r2SCAN+rVV10 shifted to the HSE06 gap run on Al2SnOCl6 (P21/c) finished: refractive index at 589 nm for light polarized at 11° to a = 1.80, refractive index at 589 nm for light polarized along b = 1.82, refractive index (589 nm, 31° from c) = 1.83
r²SCAN run on MgAg2GeSe4 (I-42m) finished: lowest zone-center optical phonon frequency (negative if imaginary) = 35.93 cm⁻¹